r2SCAN+rVV10 predicts that Bi₂WO₄(TeO₃)₂ (C2/c) has a maximum phonon frequency of 899 1/cm, a highest zone-center longitudinal optical phonon frequency of 899 1/cm, an average phonon wavenumber of 329 1/cm, a first-moment Debye temperature of 632 K, a maximum phonon gap width Δω_max of 63 1/cm and a zero-point vibrational energy of 61.2 meV atom⁻¹.
r2SCAN+rVV10 predicts that PdGeO₄ (C2/m) has a maximum phonon frequency of 678 1/cm, a highest zone-center longitudinal optical phonon frequency of 678 1/cm, an average phonon wavenumber of 432 1/cm, a first-moment Debye temperature of 829 K, a maximum phonon gap width Δω_max of 16 1/cm and a zero-point vibrational energy of 80.4 meV atom⁻¹.